formula	symmetry	system	theory	result
Na2CN2	C2/m	(010) surface, 19.8 Å film	HISS	surface ionisation energy 5.47 eV
Hf₄Se₃Te₅	-	isolated sheet	DFT-r2SCAN	ionisation energy 4.92 eV
CdSb-type AsZn	-	(010) surface, Zn-terminated, with As beneath, from the bulk band edges	DFT-r2SCAN	surface ionisation energy 4.72 eV
tetragonal AgBSe₂	I4̄2d	(102) surface, Se-terminated, with Ag₂B₂Se₂ beneath, from the bulk band edges	DFT-HSE06	surface ionisation energy 5.79 eV
monoclinic Ca₅MnO₆	C2/m	(511̄) surface	DFT-r2SCAN	surface ionisation energy 2.91 eV
triclinic Gd₅O₂₄Y₁₁	P1	(011̄) surface, Y₃O₃-terminated, with GdO₃ beneath, from the bulk band edges	DFT-HSE06	surface ionisation energy 5.66 eV
orthorhombic BiGaMnO₅	Pbam	(100) surface, BiO₂-terminated, with GaO₂ beneath, from the bulk band edges	DFT-HSE06	surface ionisation energy 6.23 eV
rhombohedral LaScSe₆Y₂	R3	(011̄2) surface, terminated by 2 Se, with La beneath, from the bulk band edges	r²SCAN+rVV10	surface ionisation energy 5.50 eV